According to r2SCAN, Ca3RhC4 (calcium rhodium carbide) in C2/m, no. 12 has a 4d orbital population per Rh atom (occupied states) of 8.6, a rhodium 4d band centre (filled states only, Fermi level at zero) of -2.58 eV, a 2p orbital population per C atom (occupied states) of 3.4 and a carbon 2p band centre (filled states only, Fermi level at zero) of -5.02 eV.
According to r2SCAN, the Nb-Mo-Cr compound Nb6Mo5Cr in Immm, no. 71 has a 4d orbital population per Nb atom (occupied states) of 4.2, a niobium 4d band centre (filled states only, Fermi level at zero) of -2.18 eV, a 4d orbital population per Mo atom (occupied states) of 5.3, a molybdenum 4d band centre (filled states only, Fermi level at zero) of -2.06 eV, a 3d orbital population per Cr atom (occupied states) of 4.9 and a chromium 3d band centre (filled states only, Fermi level at zero) of -2.02 eV.
According to r2SCAN, K2YbP4O12 in I-4 has a 3p orbital population per P atom (occupied states) of 0.8, an occupied P 3p band center relative to the valence band maximum of -10.05 eV, a 2p orbital population per O atom (occupied states) of 4.6 and an occupied O 2p band center relative to the valence band maximum of -8.37 eV.
At the r2SCAN level, Sr3Al2ZrO9 (strontium aluminum zirconium oxide) in P-3m1, no. 164 shows a 3p orbital population per Al atom (occupied states) of 0.6, an aluminum 3p band centre (filled states only, Fermi level at zero) of -3.54 eV, a 4d orbital population per Zr atom (occupied states) of 1.9, a zirconium 4d band centre (filled states only, Fermi level at zero) of -2.97 eV, a 2p orbital population per O atom (occupied states) of 5.1 and an oxygen 2p band centre (filled states only, Fermi level at zero) of -1.98 eV.
At the r2SCAN+U level, Li8Mn2Pa2O11 (lithium manganese protactinium oxide) in P1, no. 1 shows a 2p orbital population per O atom (occupied states) of 5.0 and an occupied O 2p band center relative to the valence band maximum of -3.18 eV.
According to r2SCAN, the Fe-Ni-Rh compound Fe2Ni9Rh in P4/mmm, no. 123 has a 3d orbital population per Fe atom (occupied states) of 6.6, an iron 3d band centre (filled states only, Fermi level at zero) of -3.75 eV, a 3d orbital population per Ni atom (occupied states) of 8.8, a nickel 3d band centre (filled states only, Fermi level at zero) of -2.48 eV, a 4d orbital population per Rh atom (occupied states) of 8.4 and a rhodium 4d band centre (filled states only, Fermi level at zero) of -3.20 eV.
According to r2SCAN+U, NaU(SO4)2·H2O in P3221, no. 154 has a 3p orbital population per S atom (occupied states) of 1.2, an occupied S 3p band center relative to the valence band maximum of -9.64 eV, a 2p orbital population per O atom (occupied states) of 4.7 and an occupied O 2p band center relative to the valence band maximum of -6.27 eV.
At the r2SCAN+U+rVV10 level, SrPb2MnBr8 (strontium lead manganese bromide) in P2/m, no. 10 shows a 6s orbital population per Pb atom (occupied states) of 2.0, an occupied Pb 6s band center relative to the valence band maximum of -6.52 eV, a 6p orbital population per Pb atom (occupied states) of 1.3, a 3d orbital population per Mn atom (occupied states) of 5.2, an occupied Mn 3d band center relative to the valence band maximum of -3.33 eV and a 4p orbital population per Br atom (occupied states) of 5.6.
According to r2SCAN+rVV10, KYMnSe3 (potassium yttrium manganese selenide) in Cmcm, no. 63 has a 3p orbital population per K atom (occupied states) of 6.0, an occupied K 3p band center relative to the valence band maximum of -13.44 eV, a 4d orbital population per Y atom (occupied states) of 1.8, a 3d orbital population per Mn atom (occupied states) of 5.4, an occupied Mn 3d band center relative to the valence band maximum of -2.52 eV and a 4p orbital population per Se atom (occupied states) of 4.9.
According to r2SCAN+rVV10, Si2As2O7 in P-1, no. 2 has a 3p orbital population per Si atom (occupied states) of 0.9, an occupied Si 3p band center relative to the valence band maximum of -4.86 eV, a 4s orbital population per As atom (occupied states) of 1.4, an occupied As 4s band center relative to the valence band maximum of -6.37 eV, a 4p orbital population per As atom (occupied states) of 1.7 and an occupied As 4p band center relative to the valence band maximum of -3.72 eV.
At the r2SCAN+rVV10 level, CaAu2GeS4 in I222 shows a 5d orbital population per Au atom (occupied states) of 9.6, an occupied Au 5d band center relative to the valence band maximum of -3.35 eV, a 4s orbital population per Ge atom (occupied states) of 1.2, an occupied Ge 4s band center relative to the valence band maximum of -10.69 eV, a 4p orbital population per Ge atom (occupied states) of 2.2 and a 3p orbital population per S atom (occupied states) of 4.7.
According to r2SCAN, Zr3Ir2CuZn2Al in Amm2, no. 38 has a 4d orbital population per Zr atom (occupied states) of 3.2, a zirconium 4d band centre (filled states only, Fermi level at zero) of -2.56 eV, a 5d orbital population per Ir atom (occupied states) of 8.0, an iridium 5d band centre (filled states only, Fermi level at zero) of -3.17 eV, a 3d orbital population per Cu atom (occupied states) of 9.7 and a copper 3d band centre (filled states only, Fermi level at zero) of -3.51 eV.
At the r2SCAN+rVV10 level, La2In3SnTe6 (lanthanum indium tin telluride) in C2/m, no. 12 shows a 5s orbital population per Sn atom (occupied states) of 1.9, a tin 5s band centre (filled states only, Fermi level at zero) of -6.02 eV, a 5p orbital population per Sn atom (occupied states) of 1.9, a 5s orbital population per Te atom (occupied states) of 1.7, a tellurium 5s band centre (filled states only, Fermi level at zero) of -10.92 eV and a 5p orbital population per Te atom (occupied states) of 4.4.
At the r2SCAN+rVV10 level, Sr6Se5S in C2/m, no. 12 shows a 4p orbital population per Se atom (occupied states) of 5.5, an occupied Se 4p band center relative to the valence band maximum of -1.15 eV, a 3p orbital population per S atom (occupied states) of 5.5 and an occupied S 3p band center relative to the valence band maximum of -1.36 eV.
At the r2SCAN level, the La-Zn-Ga compound La5Zn2Ga in I4/mcm, no. 140 shows a 4s orbital population per Ga atom (occupied states) of 1.2, a gallium 4s band centre (filled states only, Fermi level at zero) of -5.75 eV, a 4p orbital population per Ga atom (occupied states) of 2.2 and a gallium 4p band centre (filled states only, Fermi level at zero) of -1.19 eV.
According to r2SCAN, Y3Cu6Ga5 in Immm has a 4d orbital population per Y atom (occupied states) of 2.2, an yttrium 4d band centre (filled states only, Fermi level at zero) of -2.59 eV, a 3d orbital population per Cu atom (occupied states) of 9.7, a copper 3d band centre (filled states only, Fermi level at zero) of -3.32 eV, a 4s orbital population per Ga atom (occupied states) of 1.2 and a gallium 4s band centre (filled states only, Fermi level at zero) of -6.90 eV.